GaFeV, (110) surface slab, thickness ~10 Å, In replacing the outermost Ga atoms / PBEsol+DMFT / electronic specific heat coefficient C$_{el}$/T: 8.001 mJ/(mol K²)
Y4Pd2ZnGa in R-3m / PBEsol+DMFT / electronic specific heat coefficient C$_{el}$/T: 12.744 mJ/(mol K²)
Y$_4$LaSe$_5$ in R$\bar{3}$m, #166 / DFT-r2SCAN / formation energy relative to the convex hull: 3 meV atom⁻¹ / cohesive energy E$_c$: 5.36 eV per atom / D(E$_F$): 0.53 per eV per atom / bare linear specific-heat coefficient γ$_b$: 12.6 mJ/(mol K²) / mass density: 5.97 g/cm3
Ag$_3$PtBa$_4$ in Pmm2, #25 / DFT-r2SCAN / formation energy relative to the convex hull: 34 meV atom⁻¹ / cohesive energy E$_c$: 3.22 eV per atom / D(E$_F$): 0.70 per eV per atom / bare linear specific-heat coefficient γ$_b$: 13.28 mJ/(mol K²) / mass density: 6.45 g/cm3 / formation energy with SOC: -0.397 eV per atom